First-principles data

PET-MAD-S 1.6 (machine-learned potential) gives tetragonal TiRu₅Al₄ in No. 123 a lowest zone-center optical phonon frequency (negative if imaginary) of 74.93 cm^-1.

HSE06 hybrid DFT gives the (100) face of orthorhombic RbTaV₂O₈ in No. 62 (top layer O, then 2 O, from the bulk band edges) an E_vac − E_VBM of 8.79 eV.